Calculated properties

Compound & Symmetry & Case & Method & Result & measured \\
\hline
SrCa₂As₂ & P3̄m1 & - & DFT-r2SCAN & r2SCAN E_g w/o SOC 1.89 eV & - \\
NaMnPO₄ (sodium manganese phosphate) & Cmcm & - & r²SCAN+U shifted to the HSE06 gap & long-wavelength limit of the optical refractive index n_∞ 1.66; high-frequency dielectric constant ε_∞ 2.76; refractive index n (λ = 589 nm) 1.68; Δn(λ → ∞) 0.024; birefringence at 589 nm 0.026; Abbe value 63 & NaMnPO4 (natrophilite, olivine type, Pnma): refractive index 1.684 (at 589 nm, greatest principal value, natural mineral) \\
CaY₂Pt & Cmcm & - & DFT-r2SCAN & calculated bandgap energy 0.00 eV & - \\
Ba₂MgGa₃Al₄ & P4̄m2 & - & DFT-r2SCAN & rigidity modulus 39.1 GPa; Young's modulus (Y) 93.5 GPa; Poisson ratio (ν) 0.20; volumetric mass density 4.36 g/cm^3; bulk modulus (K) 51.3 GPa; universal anisotropy index A^U 0.22 & - \\
Mg3AuAl3Si2 & P-62m & - & DFT-PBEsol & compression modulus 85 GPa & - \\
Ba₂CaO₂F₂ & I4/mmm & - & r²SCAN shifted to the HSE06 gap & refractive index perpendicular to the c axis at 589 nm 1.76; refractive index at 589 nm for light polarized along c 1.77 & - \\
C18H15NO6 & P-1 & - & DFT-HSE06 & calculated minimum direct band gap 3.65 eV; bandgap calculated with spin–orbit coupling (SOC) 3.65 eV & - \\
MgAl & P4/mmm & - & DFT-r2SCAN & unscreened Drude plasma energy 9.50 eV; lowest unscreened intraband plasma energy over electric-field directions 8.89 eV; lowest-energy plasmon 13.43 eV; Q_LSP (−ε′/ε″) at 633 nm 0.84; solar absorptance α_s (opaque) 18 %; visible light transmittance of a 10 nm film 10 % & - \\
BiAl₂Se₄ & P4/nnc & holes & r²SCAN + SOC & thermoelectric power at 900 K and a carrier density of 1e+18 cm⁻³ 796 μV K⁻¹; thermoelectric power at 900 K and a carrier density of 1e+19 cm⁻³ 598 μV K⁻¹; thermoelectric power at 900 K and a carrier density of 1e+20 cm⁻³ 400 μV K⁻¹; thermoelectric power at 900 K and a carrier density of 1e+21 cm⁻³ 199 μV K⁻¹ & - \\
ordered Mg₀.₅Zn₀.₅S & I4̄2d & - & DFT-HSE06 & calculated bandgap energy 3.94 eV & - \\
BaAl(BO₃)F₂ (BABF) & P6̄2c & at 600 K & DFT-r2SCAN & frequency below which phonons contribute 50% of κ_L 67 1/cm; frequency below which phonons contribute 90% of κ_L 459 1/cm & - \\
NaSrTiBiO₆ & F4̄3m & - & optB88-vdW & calculated bandgap energy 0.99 eV & - \\